Simulation summary

YHI in R-3m / r2SCAN / width of the hyperbolic range of photon energy: 0.00 eV / chroma C*: 7 / lightness L*: 64 / redness a*: -1 / yellowness b*: -7 / share of sunlight that a flat surface absorbs: 71 %
Li5Pt3Sb3 in P6_3/mmc / r2SCAN / width of the hyperbolic range of photon energy: 0.01 eV / chroma C*: 12 / lightness L*: 73 / redness a*: 1 / yellowness b*: 12 / least plasma energy over polarisations: 2.17 eV
LiTlIn in P4mm / r2SCAN / width of the hyperbolic range of photon energy: 0.00 eV / chroma C*: 2 / lightness L*: 93 / redness a*: -1 / yellowness b*: 2 / least plasma energy over polarisations: 6.35 eV
1T-TaS2 in P-3m1 / r2SCAN / width of the hyperbolic range of photon energy: 0.31 eV / chroma C*: 23 / lightness L*: 71 / redness a*: -3 / yellowness b*: 22 / least plasma energy over polarisations: 2.08 eV
ordered YIn0.5Al1.5 in P6_3/mmc / r2SCAN / width of the hyperbolic range of photon energy: 0.00 eV / chroma C*: 2 / lightness L*: 79 / redness a*: -1 / yellowness b*: 1 / least plasma energy over polarisations: 3.57 eV
Ca3Ni7B2 in R-3m / r2SCAN / width of the hyperbolic range of photon energy: 0.00 eV / chroma C*: 7 / lightness L*: 79 / redness a*: 0.00 / yellowness b*: 7 / least plasma energy over polarisations: 1.90 eV
CsCl-type SnSb in Pm-3m / r2SCAN / width of the hyperbolic range of photon energy: 0.00 eV / chroma C*: 5 / lightness L*: 91 / redness a*: 1 / yellowness b*: -5 / least plasma energy over polarisations: 10.38 eV
InZrSe2 in P-3m1 / r2SCAN / width of the hyperbolic range of photon energy: 0.00 eV / chroma C*: 7 / lightness L*: 67 / redness a*: -6 / yellowness b*: 3 / least plasma energy over polarisations: 2.73 eV
Mg6AuSb2 in P6_3/mcm / r2SCAN / width of the hyperbolic range of photon energy: 0.00 eV / chroma C*: 0.00 / lightness L*: 92 / redness a*: 0.00 / yellowness b*: 0.00 / least plasma energy over polarisations: 5.87 eV
B2 NiZn / r2SCAN / width of the hyperbolic range of photon energy: 0.00 eV / chroma C*: 14 / lightness L*: 81 / redness a*: -3 / yellowness b*: 13 / least plasma energy over polarisations: 6.43 eV
CaPd2Zn2 in I4/mmm / r2SCAN / width of the hyperbolic range of photon energy: 0.00 eV / chroma C*: 12 / lightness L*: 85 / redness a*: 3 / yellowness b*: 12 / least plasma energy over polarisations: 4.36 eV
InBi in P4/nmm / r2SCAN / width of the hyperbolic range of photon energy: 0.00 eV / chroma C*: 9 / lightness L*: 88 / redness a*: -1 / yellowness b*: 9 / least plasma energy over polarisations: 3.41 eV
ZrSiTe in P4/nmm / r2SCAN+rVV10 / width of the hyperbolic range of photon energy: 0.18 eV / chroma C*: 3 / lightness L*: 69 / redness a*: -2 / yellowness b*: -3 / least plasma energy over polarisations: 1.38 eV
CaPdIn4 in Cmcm / r2SCAN / width of the hyperbolic range of photon energy: 0.00 eV / chroma C*: 3 / lightness L*: 86 / redness a*: 1 / yellowness b*: 3 / least plasma energy over polarisations: 4.54 eV
Hf2NbTe2 in I4/mmm / r2SCAN / width of the hyperbolic range of photon energy: 0.00 eV / chroma C*: 2 / lightness L*: 69 / redness a*: 0.00 / yellowness b*: -2 / least plasma energy over polarisations: 2.17 eV
Pd2Sb2S5 in P-3m1 / r2SCAN / width of the hyperbolic range of photon energy: 0.00 eV / chroma C*: 4 / lightness L*: 74 / redness a*: -4 / yellowness b*: -1 / least plasma energy over polarisations: 0.86 eV
ReFeP in Pnma / r2SCAN+rVV10 / width of the hyperbolic range of photon energy: 0.00 eV / chroma C*: 4 / lightness L*: 81 / redness a*: -1 / yellowness b*: 4 / share of sunlight that a flat surface absorbs: 42 %
Heusler Pd2TiAl in Fm-3m / r2SCAN / width of the hyperbolic range of photon energy: 0.00 eV / chroma C*: 9 / lightness L*: 74 / redness a*: -7 / yellowness b*: 5 / least plasma energy over polarisations: 4.18 eV
Ca4Ga3Si5 in Fmm2 / r2SCAN / width of the hyperbolic range of photon energy: 0.00 eV / chroma C*: 17 / lightness L*: 62 / redness a*: 3 / yellowness b*: -17 / least plasma energy over polarisations: 2.96 eV
D022 Pd3In / r2SCAN / width of the hyperbolic range of photon energy: 0.00 eV / chroma C*: 5 / lightness L*: 83 / redness a*: -1 / yellowness b*: 5 / least plasma energy over polarisations: 5.59 eV
Li3Pt2Sb2 in P-4m2 / r2SCAN / width of the hyperbolic range of photon energy: 0.00 eV / chroma C*: 54 / lightness L*: 83 / redness a*: 5 / yellowness b*: 54 / least plasma energy over polarisations: 6.19 eV
Bi2Ti2PoS4 in P-6m2 / r2SCAN+D4 / width of the hyperbolic range of photon energy: 0.05 eV / chroma C*: 7 / lightness L*: 77 / redness a*: 7 / yellowness b*: -4 / least plasma energy over polarisations: 1.24 eV
PtZnSi in Pnma / r2SCAN / width of the hyperbolic range of photon energy: 0.00 eV / chroma C*: 33 / lightness L*: 90 / redness a*: -6 / yellowness b*: 32 / least plasma energy over polarisations: 6.91 eV
C14 Laves phase Na2Ba in P6_3/mmc / r2SCAN / width of the hyperbolic range of photon energy: 0.00 eV / chroma C*: 9 / lightness L*: 89 / redness a*: -3 / yellowness b*: 9 / least plasma energy over polarisations: 1.90 eV